{"formula": "C₁₃H₁₂F₂N₂O₄", "sg": "Pc, No. 7", "xc": "r²SCAN+rVV10 shifted to the HSE06 gap", "long-wavelength refractive index": 1.74, "high-frequency dielectric constant": 3.04, "index of refraction at 589 nm": 1.79, "long-wavelength birefringence": 0.360, "birefringence (λ = 589 nm)": 0.398, "Abbe value": 24}
{"formula": "Y₅Hg₂Te₂", "sg": "Cmce, No. 64", "xc": "r²SCAN+rVV10", "shear modulus [GPa]": 35, "Young's modulus (Y) [GPa]": 90}
{"formula": "Y₃S₂", "sg": "R3̄c, No. 167", "xc": "DFT-r2SCAN", "Y 4d partial density of states at the Fermi level per eV per Y atom": 0.72, "S 3p partial density of states at the Fermi level per eV per S atom": 0.040}
{"formula": "CaZnF4", "sg": "I41/a", "case": "(101) surface, ending in F over Ca", "xc": "DFT-r2SCAN", "surface formation energy [J/m2]": 0.75}
{"formula": "Ca6AlN5", "sg": "P63/mcm", "case": "holes", "xc": "r²SCAN + spin-orbit coupling", "remark": "The undoped crystal's own electrons and holes change the coefficient by 10 μV/K or more up to 10¹⁹ per cm³ at 900 K, and the second set's often at heavier doping and lower temperature too. Those values, of which some even have their sign reversed, hang on the gap, and on giving electrons and holes the same relaxation time. r2SCAN usually makes a gap too narrow", "Seebeck coefficient at 600 K and a carrier concentration of 1e+18 cm⁻³ [μV K⁻¹]": 740, "Seebeck coefficient at 600 K and a carrier concentration of 1e+19 cm⁻³ [μV K⁻¹]": 546, "Seebeck coefficient at 600 K and a carrier concentration of 1e+20 cm⁻³ [μV K⁻¹]": 348, "Seebeck coefficient at 600 K and a carrier concentration of 1e+21 cm⁻³ [μV K⁻¹]": 160}
{"formula": "Sr₂CePaO₆", "sg": "P2₁/c, No. 14", "xc": "DFT-r2SCAN", "fully spin-polarised energy range at the top of the valence band [eV]": 3.53, "absolute difference between majority- and minority-spin CBM energies [eV]": 0.01}
{"formula": "Mo/amorphous HfSiO₄ gate stack", "xc": "DFT-r2SCAN", "remark": "a learned potential made the glass; this method failed a lab check: effective work function on HfO₂", "effective gate work function φm,eff [eV]": 4.038}
{"formula": "Mg₃Sc₃Pd₂Au", "case": "(101̄0) thin film, thickness: approx. 12 Å, indexing: ordered cell, substitution: Ca for outermost Mg", "xc": "DFT-PBEsol", "average nearest-neighbor distance [Å]": 2.689, "height difference Δz between the highest and lowest atoms [Å]": 11.10, "substituent–host NN distance in the slab [Å]": 2.727}